DFT results

Crystal  Symmetry  System  Theory  Remark  Result
Pb4Bi3Fe2Cr3O16  C2  -  r²SCAN+U  -  volume 15 Å^3/atom
Zn (0001) on a KBr (001) substrate  -  -  r²SCAN+rVV10  this method failed a lab check: a work of adhesion's change between two substrates  interface separation energy 0.30 J m⁻²; effective work of adhesion min(W_sep, 2γ_metal) 0.30 J m⁻²; Young contact angle θY 119 deg
Ca4Au5Si2  P2/m  -  DFT-r2SCAN  -  density of states at the Fermi level with spin-orbit coupling 0.39 per eV per atom
Sc4NiIr2  R-3m  -  DFT-r2SCAN  -  scandium 3d density of states at the Fermi energy per eV per scandium atom 0.48; nickel 3d density of states at the Fermi energy per eV per nickel atom 0.13; iridium 5d density of states at the Fermi energy per eV per iridium atom 0.13
orthorhombic BeSiN2  -  -  r²SCAN with HSE06 band edges  -  p-type pinning level above the valence band edge 1.59 eV; n-type pinning energy below the conduction band minimum 1.73 eV
TlNiMnSe3  P21/m  -  DFT-r2SCAN  -  Tl 6s electron count per atom (filled states) 1.9; occupied Tl 6s band center relative to the Fermi level -5.10 eV; Tl 6p electron count per atom (filled states) 1.0; Ni 3d electron count per atom (filled states) 8.7; occupied Ni 3d band center relative to the Fermi level -2.20 eV; Mn 3d electron count per atom (filled states) 5.3
BaMg5As4  P-3m1  C incorporated on the As sublattice (C_As), Wyckoff position 2d (1/3, 2/3, 0.39)  r²SCAN with HSE06 band edges  -  acceptor level (0/1-) above Ev 0.01 eV; acceptor level (0/1-) below Ec 1.37 eV
AlB3P3As  Pm  Si substituting for As, 1 in 8  DFT-HSE06  doubtful: it includes the strain energy of another functional's geometry  energy of substitution 1.1 eV
RhPtCu2  C2/m  -  DFT-r2SCAN  -  (ρλ)_max (worst transport axis) 11.3 ×10⁻¹⁶ Ω m²
Rb2NaZn2F7  I4/mmm  -  DFT-r2SCAN  -  distance between the nearest zinc and fluorine atoms 1.98 Å; distance between the nearest sodium and fluorine atoms 2.78 Å; distance between the nearest rubidium and fluorine atoms 2.85 Å
C11H15CrN2O10  C2/c  -  r²SCAN+rVV10  -  energy above hull (E_hull) 149 meV atom⁻¹; cohesive energy per atom 4.86 eV atom⁻¹; ρ 1.84 g/cm3
NiMn3Cr2(PO4)6  P1  -  r²SCAN+U shifted to the HSE06 gap  -  long-wavelength index of refraction 1.96; high-frequency dielectric constant 3.83; index of refraction at 589 nm 2.16; optical anisotropy Δn in the long-wavelength limit 0.050; birefringence (λ = 589 nm) 0.028; direct absorption onset at α = 1 μm⁻¹ 2.12 eV
K3Y2ScS6  C2/m  -  r²SCAN+rVV10  -  K 3p electron count per atom (filled states) 6.0; K 3p-band center vs. VBM (occupied states) -12.85 eV; Y 4d electron count per atom (filled states) 1.8; Sc 3d electron count per atom (filled states) 1.5; S 3p electron count per atom (filled states) 5.0; S 3p-band center vs. VBM (occupied states) -1.56 eV
Bi4P2S3  P-3m1  -  HSE06+D3  -  calculated smallest direct gap 1.204 eV
CaY2F8  Cm  -  DFT-r2SCAN  -  energy above hull (E_hull) 51 meV atom⁻¹; cohesive energy per atom 5.95 eV atom⁻¹; ρ 4.35 g/cm3
SrB5O7F3  Cmc21  -  DFT-r2SCAN  -  distance between the nearest boron and oxygen atoms 1.36 Å; distance between the nearest boron and fluorine atoms 1.42 Å; distance between the nearest strontium and fluorine atoms 2.43 Å